Calculated properties

## MgO (space group Fm-3m), Ti$_\text{Mg}$-Al$_\text{Mg}$ associate
r²SCAN results
(2+/3+) level relative to the valence band maximum: 2.16 eV
(+/2+) level relative to the valence band maximum: 3.82 eV
(0/+) level relative to the valence band maximum: 5.52 eV

## Ga$_{2}$TeS$_{2}$ (space group Cc), N$_\text{Te}$
r²SCAN+rVV10 with HSE06 band edges results
remark: further charges may be stable
acceptor ionization energy (-/0): 0.14 eV
(-/0) level's depth below the conduction band minimum: 2.39 eV

## CaSnO3 (space group Pnma), Al on Sn's site
HSE06 results
(-/2+) level relative to the valence band maximum: 1.07 eV
(-/2+) level's depth below the conduction band minimum: 3.12 eV

## Sc$_{11}$Nb$_{3}$O$_{24}$ (space group P1), Nb$_\text{Sc}$, site 1a: 0.18 0.36 0.88
HSE06 results
remark: further charges may be stable
(+/2+) level relative to the valence band maximum: 3.73 eV
(+/2+) level's depth below the conduction band minimum: 1.07 eV
(0/+) level relative to the valence band maximum: 4.22 eV

## diamond cubic Si, S$_\text{Si}$-In$_\text{Si}$ associate
r²SCAN results
(0/+) level relative to the valence band maximum: 0.62 eV

## ordered Mg$_{0.5}$Cd$_{0.5}$Te (space group Cm), H$_\text{i}$
DD-RSH-CAM results
(-/+) level relative to the valence band maximum: 1.55 eV
(-/+) level's depth below the conduction band minimum: 1.38 eV

## β-Ga$_{2}$O$_{3}$ (space group C2/m), V$_\text{O}$-Zn$_\text{Ga}$ associate
PBE0 results
(-/+) level relative to the valence band maximum: 3.54 eV

## Ca5SeS4 (space group C2/m), interstitial S
HSE06 results
(+/2+) level relative to the valence band maximum: 0.08 eV
(+/2+) level's depth below the conduction band minimum: 3.15 eV
(0/+) level relative to the valence band maximum: 0.17 eV
donor ionization energy (0/+): 3.06 eV
(2-/0) level relative to the valence band maximum: 3.12 eV
(2-/0) level's depth below the conduction band minimum: 0.12 eV

## BaGaSnH (space group P3m1), Ga$_\text{Sn}$
r²SCAN with HSE06 band edges results
acceptor ionization energy (-/0): 0.28 eV
(-/0) level's depth below the conduction band minimum: 0.54 eV

## BeP2 (space group C2/c), C on P's site, site 8f at 0.17 0.06 0.92
r²SCAN with HSE06 band edges results
acceptor ionization energy (-/0): 0.22 eV
(-/0) level's depth below the conduction band minimum: 1.33 eV

## AgZn$_{2}$InS$_{4}$ (space group I-42m), V$_\text{Zn}$
HSE06 results
remark: further charges may be stable
(0/2+) level relative to the valence band maximum: 0.34 eV
(0/2+) level's depth below the conduction band minimum: 1.84 eV
(2-/0) level relative to the valence band maximum: 0.86 eV
(2-/0) level's depth below the conduction band minimum: 1.32 eV

## alpha-quartz SiO2 (space group P3221), Al on Si's site next to interstitial Cu
PBE0 results
(0/+) level relative to the valence band maximum: 3.02 eV